Calculated properties

With r2SCAN+rVV10, we obtain for melt-quenched amorphous Hf0.88Si0.12O0.8N0.8 (remark: a learned potential made the glass) a 300 K min. thermal conductivity (Cahill-Pohl) of 0.95 W/m-K, a Cahill-Pohl minimum thermal conductivity at high temperature of 1.1 W/m-K, a longitudinal acoustic (LA) sound velocity vLA of 4.92 km/s and a transverse speed of sound of 2.62 km/s.
With r2SCAN+rVV10, we obtain for melt-quenched amorphous Hf0.54Zr0.46O1.15N0.567 (remark: a learned potential made the glass) a 300 K min. thermal conductivity (Cahill-Pohl) of 0.97 W/m-K, a Cahill-Pohl minimum thermal conductivity at high temperature of 1.1 W/m-K, a longitudinal acoustic (LA) sound velocity vLA of 5.32 km/s and a transverse speed of sound of 2.75 km/s.